Calculated properties

[r2SCAN+D4] Rb2SeCl4IBr (space group I4mm) (remark: doubtful: it includes the strain energy of another functional's geometry): E_f = -1.27 eV atom⁻¹
[r2SCAN+rVV10] AgCdInS3 (space group Cm), (010) surface: surface ionization energy = 6.06 eV
[r²SCAN] Y3Ir2PtSn3 (space group P-62m): zz component of the Y electric-field-gradient tensor in its principal axis system = 4.18 ×10²¹ V/m², EFG asymmetry parameter η at the Y site = 0.59, zz component of the Sn electric-field-gradient tensor in its principal axis system = -10.4 ×10²¹ V/m², EFG asymmetry parameter η at the Sn site = 0.12
[r2SCAN+rVV10] Hg3Tl6Se2S (space group C2/m): E_f = -0.27 eV atom⁻¹
[r2SCAN+U] Li4Ag3Fe2Cr3O16 (space group R3m): ρ = 4.71 g cm⁻³, decomposition energy ΔE_d (compound minus competing phases) = 89 meV/atom, N(E_F) = 0.06 per eV per atom
[r2SCAN+rVV10] P-3m1 Sb2Te(0001) on C2/m HgCdO2(010) (remark: this method failed a lab check: work of separation): ideal work of separation = 0.467 J/m2
[r²SCAN] LaOs2B2 (space group Fddd): ρ = 11.68 g cm⁻³, decomposition energy ΔE_d (compound minus competing phases) = -68 meV/atom, atomisation energy per atom = 7.03 eV atom⁻¹, N(E_F) = 0.31 per eV per atom
[r²SCAN] Ba0.9Ca0.1MoO4 (space group I41/a), disordered solid solution: average first-neighbour Ba–O interatomic distance = 2.76 Å, average first-neighbour Ca–O interatomic distance = 2.57 Å
[r2SCAN+rVV10] Na2SeS (space group P-6m2): E_f = -1.00 eV atom⁻¹
[r2SCAN+rVV10 and r2SCAN] Ba2OS (space group Pmn21) (remark: signs depend on the cell's orientation): piezo constant e15 = 0.13 C/m2, piezo constant e24 = 0.06 C/m2, piezo constant e31 = 0.11 C/m2, piezo constant e32 = 0.32 C/m2, piezo constant e33 = -1.00 C/m2
[r²SCAN] Hf4GaSnC2 (space group P-6m2): average Bader volume per Hf atom = 13.7 Å^3, average Bader volume per Ga atom = 23.9 Å^3, average Bader volume per Sn atom = 27.2 Å^3, average Bader volume per C atom = 14.1 Å^3
[r²SCAN] Y5BiP4 (space group R-3m): B_0 = 83 GPa
[HSE06] SrScAgTe3 (space group P21/m), Cd_Ag, sublattice concentration 1/4: theoretical widest gap in the density of states around E_F = 1.082 eV, theoretical ε(lowest unoccupied) − ε(highest occupied) = 0.000 eV
[r²SCAN] Sr4PdO6 (space group R-3c): electron polaron coupling constant α = 4.35, stabilisation energy of the electron polaron = 226 meV, α_h = 3.47, hole polaron stabilization energy = 176 meV, hole-polaron mass m_pol = 3.8 m0
[r²SCAN] MgTiCu4In2 (space group P4/mmm): titanium 3d density of states at the Fermi energy per eV per titanium atom = 0.70, copper 3d density of states at the Fermi energy per eV per copper atom = 0.047, indium 5s density of states at the Fermi energy per eV per indium atom = 0.014, indium 5p density of states at the Fermi energy per eV per indium atom = 0.18
[r2SCAN+rVV10 shifted to the HSE06 gap] PrNdH2I4 (space group P-6m2): refractive index n (λ → ∞) = 2.29, clamped-ion dielectric permittivity ε(∞) = 5.25, refractive index at a wavelength of 589 nm = 2.40, double refraction at long wavelengths = 0.023, birefringence Δn at 589 nm = 0.036, V_d = 16
[r²SCAN] RhSn(100) slab (space group P213), RhSn termination above Sn: specific surface energy = 1.10 J/m2
[r²SCAN] LiBe2AlS4 (space group I-42m): E above hull = 56 meV/atom, atomisation energy per atom = 4.37 eV atom⁻¹, ρ = 2.24 g cm⁻³
[r2SCAN+rVV10 shifted to the HSE06 gap] Cs3KAg2Sb2 (space group Pm): refractive index at 589 nm for light polarized at 32° to a = 2.77, refractive index n_b at 589 nm = 3.52, refractive index (589 nm, 49° from c) = 3.55
[r2SCAN+rVV10 shifted to the HSE06 gap] Rb3SmP2S8 (space group P21) (remark: 4f levels left out): direct absorption onset at α = 1 μm⁻¹ = 3.72 eV, theoretical absorption threshold measured from the band-gap energy = 0.58 eV, direct absorption onset at α = 10 μm⁻¹ = 4.45 eV, α at 589 nm (direct transitions only) = 0.00 per μm, ideal solar cell efficiency for a 0.5 μm thick absorber with direct absorption only = 0.7 %
[r2SCAN+U + SOC] Ca4NiO6 (space group R-3c) (remark: The holes are so heavy that they may hop rather than move in bands, which the calculation assumes): intrinsic thermopower at 900 K = -642 μV K⁻¹
[r2SCAN+rVV10] CaAgCl4 (space group I41md): average Bader volume per Ag atom = 16.6 Å^3, average Bader volume per Ca atom = 13.2 Å^3, average Bader volume per Cl atom = 31.9 Å^3
[r2SCAN+U and HSE06] rubidium vanadyl phosphate (space group P212121): wavenumber ν̃ of the most intense IR line = 1038 cm⁻¹, intensity of the strongest IR band = 946 km/mol, total infrared intensity = 4834 km/mol, largest ω_LO among the polar modes = 1172 cm⁻¹
[GGA-PBEsol] BaPt2CuAgAu (space group Pma2), superlattice with 2/2 periodicity: N(E) within ~0.4 eV of E_F = 0.387 states/eV per atom